Calculated properties

With r2SCAN, we obtain for Sr₂PdZn₇ (P4̄m2) an intensity reflection coefficient at 450 nm of 62 %, an intensity reflection coefficient at 550 nm of 75 %, an intensity reflection coefficient at 633 nm of 76 % and an intensity reflection coefficient at 650 nm of 77 %.

Calculations on Zr₃Ni₂CuAl₃ (P6̄2m) with r2SCAN yield an intensity reflection coefficient at 450 nm of 56 %, an intensity reflection coefficient at 550 nm of 58 %, an intensity reflection coefficient at 633 nm of 59 % and an intensity reflection coefficient at 650 nm of 59 %.

With r2SCAN, we obtain for Sc₆GeTe₃Se₂ (C2/m) an intensity reflection coefficient at 450 nm of 30 %, an intensity reflection coefficient at 550 nm of 31 %, an intensity reflection coefficient at 633 nm of 31 % and an intensity reflection coefficient at 650 nm of 30 %.

Calculations on La₃P₂Se (Immm) with r2SCAN+rVV10 yield an intensity reflection coefficient at 450 nm of 28 %, an intensity reflection coefficient at 550 nm of 28 %, an intensity reflection coefficient at 633 nm of 26 % and an intensity reflection coefficient at 650 nm of 25 %.